* Tl2Ca(SeO3)2 (space group C2/m): r2SCAN+rVV10 occupation n_6s per Tl atom 1.8, Tl 6s-band center vs. VBM (occupied states) -3.08 eV, occupation n_6p per Tl atom 0.7, Tl 6p-band center vs. VBM (occupied states) -2.85 eV, occupation n_4p per Se atom 2.1, Se 4p-band center vs. VBM (occupied states) -5.01 eV
* orthorhombic LaCu₆Ga₆ (space group Immm, No. 71): DFT-r2SCAN bare conduction-electron plasma energy E_p 5.42 eV, smallest principal value of unscreened ħω_p 5.03 eV, lowest plasmon frequency 14.25 eV, plasmonic figure of merit −ε′/ε″ at 633 nm 0.13, absorptance averaged over the solar spectrum in the opaque limit 34 %, luminous transmittance T_lum for a 10 nm thin film 15 %
* a-AlN (atomic ratio Al:N = 50:50), H dopant on a N site, avg. over sites, E_F = 0 at the VBM, H₂ and N₂ molecule references: DFT-HSE06 (remark: this method failed its lab check in oxides; a learned potential made the glass) ΔE_f (charge state +2) -0.08 eV, ΔE_f (charge state +1) 1.98 eV, ΔE_f (charge state 0) 3.57 eV
* orthorhombic RuCu₃Al₄ (space group Cmmm, No. 65): MACE-MPA-0 (machine-learned potential) wavenumber of the lowest-lying optical phonon at the Brillouin zone centre (negative if imaginary) 100.5 1/cm
* BaSm2ZnO5 (space group Pnma): DFT-r2SCAN stiffness coefficient c44 53.6 GPa, stiffness coefficient c55 77.5 GPa, stiffness coefficient c66 30.7 GPa
* orthorhombic SrLuAuS₃ (space group Cmcm, No. 63): DFT (LDA) (remark: doubtful: it includes the strain energy of another functional's geometry) E_f -1.6 eV/atom
* alpha-Al2O3 (space group R-3c), C on Al's site next to Cl on O's site: DFT-r2SCAN (remark: C_Al–Cl_O(-4) can rearrange into a lower defect; C_Al–Cl_O(-4) has rearranged away from the named sites; C_Al–Cl_O(-4) may not be converged; C_Al–Cl_O can rearrange into a lower defect; the host may rearrange around C_Al(-3); the host may rearrange around Cl_O(-1)) binding energy (energy released on pairing) for C_Al³⁻ + Cl_O⁻ ⇌ (C_Al-Cl_O)⁴⁻ 5.84 eV
* rhombohedral Sr₄Se₃S (space group R3̄m, No. 166): r2SCAN+rVV10 slope of E_g versus pressure -44.4 meV/GPa, calculated band-gap deformation potential dE_g/d ln V 2.16 eV, calculated direct-gap volume deformation potential a_V 1.86 eV, K 48.5 GPa